Computed values

diamond cubic Si, point defect Pt(Si) by DFT (r2SCAN) => transition level ε(2+/1+) measured from the VBM -0.06 eV, transition level ε(1+/0) measured from the VBM 0.27 eV, transition level ε(0/1-) measured from the VBM 0.63 eV [observed: Si (Fd-3m): defect level above the valence band 70 meV (for Pt, double donor, ++/+, approximate), defect level above the valence band 0.3 eV (for Pt, donor), defect level above the valence band 0.42 eV (for Pt, acceptor)]
MgZn2Se3 (space group Cc), Al on Mg's site by hybrid DFT (HSE06) => transition level ε(1+/0) measured from the VBM 2.75 eV, transition level ε(1+/0) measured down from the CBM 0.03 eV
pyrochlore Ti2Tm2O7, point defect Tm(i) by r2SCAN with HSE06 band edges (remark: further charges may be stable; 4f levels left out) => transition level ε(3+/1+) measured from the VBM 3.60 eV, transition level ε(3+/1+) measured down from the CBM 0.81 eV
Bi2O2S (space group No. 139), point defect V(O) by DD-RSH-CAM (remark: further charges may be stable; By its imaginary polar vibration the perfect crystal would distort at 0 K, and these numbers are for the undistorted form) => transition level ε(2+/1+) measured from the VBM 1.52 eV, transition level ε(2+/1+) measured down from the CBM 0.00 eV, transition level ε(1+/0) measured from the VBM 1.52 eV, transition level ε(1+/0) measured down from the CBM 0.00 eV